DFT results

GGA-PBEsol predicts that infinite-layer LaNiO2 (-0.8% (001) biaxial strain) has a volume of 12.5 Å³ per atom.

HSE06 predicts that La4Zr3O12 in No. 2 has a calculated band gap of 5.47 eV.

r²SCAN gives YbOs2P2 in No. 139 a plasma frequency of 3.85 eV, a rms Fermi velocity of 4.42 ×10⁵ m/s, a resistivity times mean free path of 15.1 ×10⁻¹⁶ Ω m², a lowest plasma frequency of 3.37 eV, a highest plasma frequency of 4.66 eV and a resistivity times mean free path along best axis of 10.3 ×10⁻¹⁶ Ω m².

r²SCAN predicts that Mn4GaAl5 in No. 12 has an elastic constant (C46) of 4.0 GPa.

r²SCAN predicts that Ba3SrMg2Te2O12 in No. 160 has a mean longitudinal polar phonon of 57 meV.

DD-RSH-CAM gives CaSnBr4 in No. 12 a calculated band gap by DD-RSH-CAM of 4.18 eV.

r²SCAN gives SrCo2Al5 in No. 71 a states at the Fermi level per eV per atom of its element (Sr 4d) of 0.38, a states at the Fermi level per eV per atom of its element (Co 3d) of 1.11 and a states at the Fermi level per eV per atom of its element (Al 3p) of 0.33.

r²SCAN predicts that ZnIn2SnAs4 in No. 121 has a volume of 26.9 Å³ per atom.

r²SCAN predicts that Cs3Te2OF10 in I4/mmm has an electron mass (in the ab plane) of 21 m_e and an electron mass (along c) of 4.9 m_e.

r²SCAN+U+rVV10 predicts that CsZnCrCl6 in No. 149 has an electron density of states mass of 18 m_e, an effective density of conduction states at 300 K of 1.8e+21 per cm³, a distance to the next conduction band of its spin of 0.00 eV, a hole mass of 21 m_e, a hole density of states mass of 11 m_e and an effective density of valence states at 300 K of 9.6e+20 per cm³.

r²SCAN predicts that CuRhO2 in P63/mmc has a rms displacement at 298 K (Cu, c) of 0.063 Å, a rms displacement at 298 K (Cu, perpendicular to c) of 0.122 Å, a rms displacement at 298 K (Rh, c) of 0.060 Å, a rms displacement at 298 K (Rh, perpendicular to c) of 0.055 Å, a rms displacement at 298 K (O, c) of 0.067 Å and a rms displacement at 298 K (O, perpendicular to c) of 0.073 Å.

r²SCAN + spin-orbit coupling predicts that calcium ferrite-type CaAl2O4 in Pnma has a valence spin splitting of 0.00 meV, a valence spin splitting coefficient α of 0.00 eV Å, a conduction spin splitting of 0.00 meV and a conduction spin splitting coefficient α of 0.00 eV Å.

r²SCAN predicts that pyrochlore Eu2Hf2O7 has a sizes of spin moments (with spin-orbit coupling, Eu) of 5.96 μB and a net spin moment (with spin-orbit coupling) of 11.96 μB per formula unit.

r²SCAN gives TiV2Cu in P4mm a colour CIELAB (L*) of 80, a colour CIELAB (a*) of -1, a colour CIELAB (b*) of 3 and a colour CIELAB (C*) of 3.

r²SCAN gives U3O8(OH)2 in No. 2 an electron density of states mass of 17 m_e, an effective density of conduction states at 300 K of 1.8e+21 per cm³, a distance to the next conduction band of 0.00 eV, a hole mass of 4.7 m_e, a hole density of states mass of 4.5 m_e and an effective density of valence states at 300 K of 2.4e+20 per cm³.

r²SCAN predicts that Sc4ZnSnO in No. 63 has an interband ε2 (0.5 eV) of 21, an interband ε2 (0.75 eV) of 40, an interband ε2 (1 eV) of 40, an interband ε2 (1.25 eV) of 31, an interband ε2 (1.5 eV) of 20 and an interband ε2 (2 eV) of 15.

HSE06 predicts that RbBaTaS4 in No. 62 has a calculated band gap of 3.42 eV.

r²SCAN+rVV10 predicts that amorphous Te0.57Sb0.37Ge0.06 (remark: a learned potential made the glass; its conductivities tend to be high) has a Cahill-Pohl minimum thermal conductivity at 300 K of 0.23 W/(m K), a Cahill-Pohl minimum thermal conductivity at high temperature of 0.24 W/(m K), a longitudinal speed of sound of 2.20 km/s and a transverse speed of sound of 1.18 km/s.

r²SCAN+rVV10 predicts that Ag2MgSiSe4 in I-42m has a nearest neighbours (Si–Se) of 2.29 Å, a nearest neighbours (Mg–Se) of 2.60 Å and a nearest neighbours (Ag–Se) of 2.63 Å.

r²SCAN + spin-orbit coupling gives Sr2BiInO6 in No. 14 a undoped Seebeck coefficient (900 K) of -712 μV/K.

r²SCAN+rVV10 shifted to the HSE06 gap gives C12H18O2S in No. 5 a refractive index at long wavelengths of 1.68, an electronic permittivity of 2.82, a refractive index at 589 nm of 1.71, a birefringence at long wavelengths of 0.159, a birefringence at 589 nm of 0.180 and a Abbe number of 33.

PET-OMAD-S (machine-learned potential) predicts that W2MoAl in No. 131 has an energy of formation of -0.11 eV per atom.

r²SCAN gives Zr2TiO6 in No. 19 a calculated least direct gap of 3.87 eV.

r²SCAN+rVV10 with HSE06 band edges gives a missing magnesium atom (v_Mg) in Mg4ZnSe5 in No. 160 (site 3a: 0 0 0.4) an emission width at 300 K (electron capture at charge -1) of 0.42 eV.

r²SCAN with HSE06 band edges predicts that a missing hydrogen atom (v_H) in Nd(SO4)(OH) in No. 14 (growth conditions most conducive to defect formation) has a formation energy with Fermi level in mid gap of 0.24 eV.

GGA-PBEsol predicts that antifluorite Mg2Ge (-1% (111) biaxial strain) has an energy relative to the unstrained cell of 1.831 meV/atom and a mean in-plane stress, positive in tension of -1.315 GPa.

r²SCAN predicts that AgBiO3 in Cmmm has an energy of formation of -0.66 eV per atom.

r²SCAN predicts that U2VIr3 in P63/mmc has a volume of 17.5 Å³ per atom.

r²SCAN predicts that Sr3Rh4Si4 in No. 217 has a states at the Fermi level per eV per atom of its element (Sr 4d) of 0.31, a states at the Fermi level per eV per atom of its element (Rh 4d) of 0.35 and a states at the Fermi level per eV per atom of its element (Si 3p) of 0.32.

r²SCAN+rVV10 gives hexagonal graphite (C) (T/K = 300) a median speed (heat carriers along the worst direction) of 2.2 km/s and a median lifetime (heat carriers along the worst direction) of 12 ps.

r²SCAN predicts that CrIr3 in Pm-3m has a vibrational free energy (50 K) of 31 meV/atom, a vibrational free energy (100 K) of 28 meV/atom, a vibrational free energy (200 K) of 10 meV/atom, a vibrational free energy (298 K) of -18 meV/atom, a vibrational free energy (600 K) of -149 meV/atom and a vibrational free energy (1000 K) of -381 meV/atom.

LDA predicts that NbSn2Se3S3 in No. 8 (remark: doubtful: it includes the strain energy of another functional's geometry) has an energy of mixing from NbSn2S6 and NbSn2Se6 in the C2/m structure of -8.705 meV/atom.